Calculated properties

When antimonselite (Sb₂Se₃) (biaxially strained by -3% in the (100) plane) is calculated with PET-OMat-S+D3(BJ) (machine-learned potential), the energy relative to the unstrained cell is 11.85 meV/atom and the mean in-plane stress, positive in tension is -2.457 GPa.

When Ba2Te2SeS (space group P1) (+1.2% biaxial strain in the (001) plane) is calculated with MS0, the energy relative to the unstrained cell is 1.735 meV/atom and the mean in-plane stress, positive in tension is 0.667 GPa.